DFT results

1. Ga4In3SbAs6 [Cm, No. 8]: PET-OMat-S (machine-learned potential) volume of the unit cell (Z = 2) 757.9 Å³
2. KBaGaO3 [C2/m]: r²SCAN cell volume (Z = 4) 450.3 Å³
3. PtNiCu3Al5 [P4mm]: MACE-MPA-0 (machine-learned potential) unit cell volume 131.6 Å³, number of formula units Z 1, volume per atom 13.16 Å³
4. LiW6Ge [Pm-3]: r²SCAN unit cell volume (Z = 1) 120.4 Å³
5. PtCo3N [Cmcm, No. 63]: r²SCAN cell volume 225.0 Å³, number of atoms in the cell 20, volume per atom 11.25 Å³
6. Co5MnEr3 [R-3, No. 148]: GGA-PBE unit cell volume (hexagonal axes, Z = 6) 875.9 Å³
7. Gd2Mg3Al [R-3m]: r²SCAN conventional cell volume (hexagonal axes, Z = 3) 442.8 Å³
8. Tl3AgSe2O8 [P-3m1, No. 164]: r²SCAN unit cell volume 239.4 Å³, number of atoms in the cell 14
9. Nb4Sc3LuSi4 [I4mm, No. 107]: PET-MAD-S 1.6 (machine-learned potential) cell volume (Z = 2) 451.0 Å³
10. Ir6Ni2Mn [P-1, No. 2]: r²SCAN unit cell volume (Z = 2) 240.5 Å³, volume per atom 13.36 Å³
11. GaAs (gallium arsenide): GGA-PBE cell volume V (8 atoms) 191.9 Å³
12. NiPtTi2Si4 [Pm, No. 6]: SevenNet-l3i5 (machine-learned potential) conventional cell volume (Z = 1) 120.6 Å³
13. MgZnSe2 [I-42d]: LDA volume of the conventional unit cell (16 atoms) 373.8 Å³, volume per atom 23.36 Å³
14. Mg4IrPdGe2 [P-6m2]: GGA-PBEsol unit cell volume 138.8 Å³, number of atoms in the cell 8, volume per atom 17.35 Å³
15. Zr2Mo2S5Te3 [P3m1, No. 156]: r²SCAN+rVV10 unit cell volume 274.1 Å³, number of atoms in the cell 12
16. RhRuMoSi [I4/mmm, No. 139]: r²SCAN conventional cell volume (16 atoms) 215.0 Å³, volume per atom 13.44 Å³
17. VTi3Si4 [Pmmm, No. 47]: r²SCAN volume of the unit cell (Z = 1) 112.2 Å³, volume per atom 14.03 Å³
18. TiNb2Ru3 [P4/mmm]: r²SCAN+rVV10 unit-cell volume 91.06 Å³, number of formula units Z 1, volume per atom 15.18 Å³
19. W4VC5 [P-6m2, No. 187]: MACE-MPA-0 (machine-learned potential) volume of the unit cell 100.8 Å³, number of atoms in the cell 10
20. MoSc3N4 [P2/c, No. 13]: r²SCAN unit cell volume (16 atoms) 173.1 Å³
21. CaCsH2F [P4/mmm, No. 123]: r²SCAN+D3(BJ)-ATM conventional cell volume (Z = 1) 93.71 Å³, volume per atom 18.74 Å³
22. MgHgTe2 [I-42d]: r²SCANh unit cell volume 552.0 Å³, number of formula units Z 4
23. δ-tungsten mononitride: GGA-PBEsol unit cell volume (2 atoms) 20.19 Å³
24. VMo5N3 [P3m1]: GGA-PBEsol volume of the unit cell (9 atoms) 103.7 Å³